## C24H22FeN4O2 (P-1)
r²SCAN+rVV10 results
me*: 4.10 m0

## monoclinic PbZnCd2Se2Te2 (Cm)
rev-vdW-DF2 results
me*: 0.20 m0

## monoclinic Na3Bi2ScSe6 (C2/m)
r²SCAN+rVV10 results
me*: 0.49 m0

## Hf2Se4BrCl3 (P1)
HSE06+D3(BJ) results
me*: 0.95 m0

## monoclinic CaClI (C2/m)
DFT (LDA) results
remark: doubtful
me*: 0.79 m0

## triclinic C19H14N2O4 (P-1)
r²SCAN+rVV10 results
me*: 2.20 m0

## LiTl3Np2Te6 (C2/m)
r²SCAN+rVV10 results
me*: 6.30 m0

## luzonite-type InGa3N4
DFT-r2SCAN results
me*: 0.14 m0

## wurtzite CdSe, shear strain of +6.75% between the [11-20] and [0001] directions
DFT (LDA) results
me*: 0.05 m0
expt.: unstrained CdSe (P63mc): electron mass 0.13 m_e (mean value)

## Tl3Ce2BiS6 (C2/m)
r²SCAN+rVV10 results
me*: 0.34 m0

## hexagonal Te2Se (P6_3mc)
r²SCAN+rVV10 results
me*: 0.14 m0

## monoclinic La3BiO3 (C2/m)
DFT-r2SCAN results
me*: 1.30 m0

## rhombohedral MgSc2Se4 (R-3m)
r²SCAN+rVV10 results
me*: 2.19 m0

## CH4N8O4 (Pc)
r²SCAN+rVV10 results
me*: 5.90 m0

## hexagonal YTeH (P-6m2)
r²SCAN+rVV10 results
remark: doubtful
me*: 0.35 m0

## orthorhombic RbAsS3 (Immm)
mBEEF results
me*: 1.41 m0